{"compound": "Fe1 Mn1 Ni9 Pt1", "space_group": "P4mm", "method": "MACE-MPA-0 (machine-learned potential)", "cell volume V [Å³]": 139.4, "number of atoms in the cell": 12}
{"compound": "Sn3SeTe2", "space_group": "C2/c", "method": "SOGGA", "cell volume V [Å³]": 693.3, "number of formula units Z": 4}
{"compound": "La3 O6 Sc1", "space_group": "R3", "method": "r2SCAN-L", "remark": "doubtful: the cell isn't fully relaxed", "cell volume V (hexagonal axes) [Å³]": 470.3, "number of formula units Z": 3, "volume per atom [Å³]": 15.68}
{"compound": "As4 In5 P1", "space_group": "Imm2", "method": "SevenNet-0 (machine-learned potential)", "unit cell volume [Å³]": 577.2, "number of formula units Z": 2, "volume per atom [Å³]": 28.86}
{"compound": "Bi2 Fe1 O6 Sc1", "space_group": "R3", "method": "PET-OMat-S (machine-learned potential)", "remark": "not the ground state", "unit cell volume (hexagonal axes, Z = 3) [Å³]": 404.2}
{"compound": "HfMoO5", "space_group": "Pm", "method": "DFT-PBEsol", "unit cell volume [Å³]": 93.97, "number of atoms in the cell": 7}
{"compound": "Ba1 Cu1 O2", "space_group": "Cmmm", "method": "DFT-r2SCAN", "volume of the unit cell (16 atoms) [Å³]": 244.3}
{"compound": "Ag1 Al1 O2", "space_group": "P63/mmc", "method": "vdW-DF3-opt2", "cell volume [Å³]": 89.46, "number of atoms in the cell": 8}